Calculated properties

Tb<sub>3</sub>Au<sub>3</sub>Sb<sub>4</sub> (space group I-43d); r2SCAN meta-GGA (remark: 4f levels left out); theoretical least direct gap 0.91 eV; theoretical band gap with spin-orbit coupling 0.68 eV; theoretical least direct gap with spin-orbit coupling 0.79 eV